La3Sn in Pm-3m by PET-MAD-S 1.6 (machine-learned potential) → unit cell volume 129.3 Å³, number of formula units Z 1
Sr12Al14O33 (S12A7) in P1 by r²SCAN0 → unit cell volume (Z = 1) 926.9 Å³, volume per atom 15.71 Å³
MgZn2Se3 in Cmc2_1 by r2SCAN → unit cell volume (Z = 4) 574.1 Å³, volume per atom 23.92 Å³
Rb2C2O4 (rubidium oxalate) in Pbam by PBEsol → unit cell volume (Z = 2) 254.4 Å³
PmNiO3 in P21/m by r²SCAN+U → unit cell volume 111.9 Å³, number of formula units Z 2
YCuOSe in P4/nmm by r²SCAN+rVV10 → unit cell volume (8 atoms) 129.0 Å³, volume per atom 16.13 Å³
MgBe2P2 in P-3m1 by CHGNet 0.3.0+D3(BJ) (machine-learned potential) → unit cell volume 68.79 Å³, number of atoms in the cell 5, volume per atom 13.76 Å³
Zn5S4Se in R3m by MACE-MPA-0 (machine-learned potential) → unit cell volume (hexagonal axes) 627.6 Å³, number of formula units Z 3
Ti2VCoZnSi in P-4m2 by r2SCAN → unit cell volume (Z = 12) 982.8 Å³, volume per atom 13.65 Å³
GeSn3S5Se3 in Pm by PBE+D3(BJ) → unit cell volume 273.0 Å³, number of atoms in the cell 12
TaCu2Al5 in I4/mmm by r²SCAN+rVV10 → unit cell volume 228.5 Å³, number of atoms in the cell 16
Li2InAlSe2S2 in C2 by r2SCAN → unit cell volume (16 atoms) 366.8 Å³
Cu4SnSiS6 in Cm by PET-OMat-S (machine-learned potential) → unit cell volume 459.2 Å³, number of formula units Z 2, volume per atom 19.14 Å³
PtAu in P4/mmm by r2SCAN → unit cell volume (2 atoms) 32.67 Å³, volume per atom 16.34 Å³
C15H16O5 in P-1 by r²SCAN+rVV10 → unit cell volume 633.6 Å³, number of atoms in the cell 72
fergusonite holmium niobate by r2SCAN → unit cell volume (24 atoms) 290.6 Å³
SiHBr3·H2O in P1 by rev-vdW-DF2 → unit cell volume 149.8 Å³, number of formula units Z 1
HfSnS3Se in Cm by HSE06+D3(BJ) → unit cell volume (12 atoms) 266.9 Å³
Be12GeSi8B3C9N3 in P6_3cm by r2SCAN → unit cell volume 641.5 Å³, number of atoms in the cell 72, volume per atom 8.910 Å³
GaAl3As4 in P-4m2 by PBEsol → unit cell volume 182.4 Å³, number of formula units Z 1, volume per atom 22.80 Å³
LaCeNp2O6 in Pm by r2SCAN → unit cell volume (10 atoms) 157.4 Å³, volume per atom 15.74 Å³
BaSr2Lu4O9 in R3 by r2SCAN → unit cell volume (hexagonal axes, 48 atoms) 752.0 Å³
hcp Pt in P63/mmc by PW91 → unit cell volume 31.59 Å³, number of atoms in the cell 2
RuP4 (ruthenium tetraphosphide) in C222_1 by SevenNet-l3i5 (machine-learned potential) → unit cell volume (Z = 4) 313.2 Å³